formula	functional	minimum interfacial distance [Å]	interfacial dipole shift [eV]
Fd-3m LaRu2(110) on Pnma YF3(010)	r²SCAN+rVV10	2.26	0.29
film of Nb₂Se (100) on GaAs (110)	r²SCAN+rVV10	2.62	-0.590
film of CaAg (001) on InGaSb₂ (100) [zincblende (110)]	r²SCAN+rVV10	2.76	-1.13
film of PdAs₂ (100) on Ga₂Te₅ (121)	r²SCAN+rVV10	2.42	0.02